DFT results

HSE06 hybrid DFT predicts that V_{Se}^{×} in cubic ZnSe has a ΔM_tot per vacancy of 0.00 μ_B.

r²SCAN+rVV10 predicts that V_{Sb}^{×} in ScSbS3 (P2_1/m, monoclinic) has a ΔM_tot per vacancy of 0.00 μ_B.